Simulation summary

When triclinic SeTe (P1, No. 1) is calculated with r²SCAN+rVV10 with HSE06 band edges (remark: only lower bounds), the n-type doping limit below the CBM is 0.13 eV.
When Ga2TeSe2 (I41md) is calculated with r²SCAN+rVV10 with HSE06 band edges, the n-type doping limit below the CBM is 0.23 eV.
We ran r²SCAN with HSE06 band edges on Ba3(VO)2(PO4)4 (P-1) (remark: only lower bounds) and found that its n-type doping limit below the CBM is 0.04 eV.